First-principles data

Compound & Symmetry & System & Method & Remark & Result \\
\hline
K4PdPtH4 & Cmmm & - & mBEEF & - & cell volume per atom 21.5 Å3/atom \\
Nb2MoO8 & P1 & O vacancy (V_O), site 1a at 1.0 0.55 0.0 & DD-RSH-CAM & further charges may be stable & double donor level (+2/+1) above Ev 3.64 eV; double donor level (+2/+1) below Ec 0.72 eV \\